Simulation summary

HSE run on beta-silicon nitride (P63/m, no. 176), C_Si–Ge_Si center (remark: the host may rearrange around C_Si–Ge_Si(-4); some electrons of C_Si–Ge_Si(-4) may be the host's own; C_Si–Ge_Si(-4) may not be converged; shallow levels aren't counted) finished: most negative stable charge state = -4 e
HSE run on hexagonal La2O3 (P-3m1), N on O's site next to Zr on La's site (remark: shallow levels aren't counted) finished: most negative stable charge state = -2 e
HSE run on ordered Hf0.5Zr0.5O2 (Pc, no. 7), F_O–Mg_Hf center, an ordered alloy (remark: shallow levels aren't counted) finished: most negative stable charge state = -1 e
HSE run on alpha-quartz silica, C_Si–C_Si center (remark: the host may rearrange around C_Si–C_Si(-2); some electrons of C_Si–C_Si(-2) may be the host's own; shallow levels aren't counted) finished: most negative stable charge state = -2 e
HSE run on alpha-Al2O3 (R-3c), Hf on Al's site next to N on O's site (remark: shallow levels aren't counted) finished: most negative stable charge state = -2 e
HSE run on beta-gallium oxide (C2/m, no. 12), Li_Ga–Li_Ga center (remark: Li_Ga–Li_Ga(-4) may not be converged; shallow levels aren't counted) finished: most negative stable charge state = -4 e
HSE run on alpha-quartz GeO2 (P3121), Y on Ge's site (remark: Y_Ge can rearrange into a lower defect; shallow levels aren't counted) finished: most negative stable charge state = -1 e
HSE run on monoclinic ZrO2 (P21/c), Ga on Zr's site next to Si on Zr's site (remark: some electrons of Ga_Zr–Si_Zr(-3) may be the host's own; the host may rearrange around Ga_Zr–Si_Zr(-3); a level of Ga_Zr–Si_Zr may be missing; shallow levels aren't counted) finished: most negative stable charge state = -3 e
HSE run on cuprous oxide (Pn-3m, no. 224), Cl_O–Zn_Cu center (remark: the host may rearrange around Cl_O–Zn_Cu(-2); shallow levels aren't counted) finished: most negative stable charge state = -2 e
HSE run on monoclinic hafnium oxide (P21/c, no. 14), Al_Hf–Sn_Hf center (remark: shallow levels aren't counted) finished: most negative stable charge state = -3 e
HSE run on wurtzite AlN (P63mc), Be on Al's site next to Be on Al's site (remark: shallow levels aren't counted) finished: most negative stable charge state = -2 e
HSE run on 3C-silicon carbide (F-43m, no. 216), P_Si–V_Si center (remark: P_Si–v_Si can rearrange into a lower defect; shallow levels aren't counted) finished: most negative stable charge state = -1 e
HSE run on zinc-blende gallium arsenide, O_As–Se_As center (remark: the host may rearrange around O_As–Se_As(0); shallow levels aren't counted) finished: most negative stable charge state = 0 e